DFT results

Cd5O6Zn [C2/m] by HSE06 -> unit cell volume 299.8 Å³, number of atoms in the cell 24, volume per atom 12.49 Å³
cubic dimagnesium stannide by RPBE -> unit cell volume (12 atoms) 326.4 Å³
F8Ga2Ti [C2/m] by r²SCAN -> unit cell volume 291.7 Å³, number of atoms in the cell 22, volume per atom 13.26 Å³
Ga6KPt [P4/nbm] by r²SCAN -> unit cell volume (16 atoms) 348.5 Å³
KMnNpO6 [P312] by r²SCAN -> unit cell volume (Z = 1) 140.4 Å³
GeMo2W7 [P-4m2] by r²SCAN -> unit cell volume (40 atoms) 630.8 Å³
InAlNbSe5 [P1] by r2SCAN+rVV10 -> unit cell volume 808.0 Å³, number of formula units Z 4, volume per atom 25.25 Å³
GeN4O2Si3 [P1] by SevenNet-0 (machine-learned potential) -> unit cell volume (10 atoms) 126.4 Å³, volume per atom 12.64 Å³
PtPd3 [Cmmm] by PET-OMAD-S (machine-learned potential) -> unit cell volume 116.9 Å³, number of formula units Z 2, volume per atom 14.61 Å³
AuGa2 [Fm-3m] by optB86b-vdW -> unit cell volume (12 atoms) 232.1 Å³
Ba2ScNpO6 [Fm-3m] by r2SCAN+U -> unit cell volume (40 atoms) 612.0 Å³, volume per atom 15.30 Å³
CuAgCdSnS4 [I-4] by PBEsol -> unit cell volume (16 atoms) 354.4 Å³
AgF6Ti [C2] by r2SCAN+U -> unit cell volume (Z = 4) 475.8 Å³
Mg4N12P6Te [R3m] by r²SCAN -> unit cell volume (hexagonal axes, Z = 3) 903.9 Å³
Fe3NiPtTi [Amm2] by MACE-MPA-0 (machine-learned potential) -> unit cell volume 155.8 Å³, number of atoms in the cell 12
Cl6HgNa2Sn [R3] by r2SCAN+SOC -> unit cell volume (hexagonal axes) 797.8 Å³, number of formula units Z 3
tantalum monophosphide [P-6m2] by PBE -> unit cell volume (Z = 1) 31.85 Å³
BaPRu2Si [I4mm] by PET-OMat-S (machine-learned potential) -> unit cell volume (10 atoms) 206.3 Å³
Rb4MgCl6 [R-3c] by r2SCAN+rVV10 -> unit cell volume (hexagonal axes) 1993 Å³, number of atoms in the cell 66
yttrium monobismuthide [Pm-3m] by SCAN -> unit cell volume (2 atoms) 57.45 Å³
As2InNaO7 [C2/c] by r²SCAN -> unit cell volume 1177 Å³, number of atoms in the cell 88
In5P2BiSb2 [R3m] by PBEsol -> unit cell volume (hexagonal axes, 30 atoms) 940.2 Å³
InLaNi2 [Amm2] by PBEsol -> unit cell volume (Z = 2) 147.8 Å³
copper [Fm-3m] by vdW-DF-cx -> unit cell volume (4 atoms) 45.47 Å³, volume per atom 11.37 Å³
NbPtGa [F-43m] by r²SCAN -> unit cell volume (12 atoms) 219.0 Å³, volume per atom 18.25 Å³
fcc ruthenium monohydride by PBEsol -> unit cell volume (8 atoms) 61.85 Å³, volume per atom 7.731 Å³
Ba5C6Y [C2/m] by MACE-MPA-0 (machine-learned potential) -> unit cell volume (Z = 2) 590.0 Å³
YZrAs [I4/mmm] by r²SCAN -> unit cell volume 265.5 Å³, number of atoms in the cell 12
sodium yttrium bromide [Fm-3m] by PET-MAD-S 1.6 (machine-learned potential) -> unit cell volume (40 atoms) 1379 Å³
Al5CoCuPt [P4mm] by PET-OMat-S (machine-learned potential) -> unit cell volume (8 atoms) 112.4 Å³, volume per atom 14.05 Å³
Ti2NCl [P-6m2] by PBE -> unit cell volume (4 atoms) 50.07 Å³
MnO4Sn2 [Fd-3m] by PBE+U -> unit cell volume 836.6 Å³, number of atoms in the cell 56